When HgZnSe2 (space group Pmc21) is calculated with PET-OMat-S (machine-learned potential), the shear modulus (Hill average) is 18.86 GPa, the Young's modulus (Hill average) is 49.99 GPa, the Poisson's ratio (Hill average) is 0.326, the longitudinal speed of sound in a polycrystal is 3.345 km/s, the transverse speed of sound in a polycrystal is 1.701 km/s and the elastic Debye temperature is 189.2 K.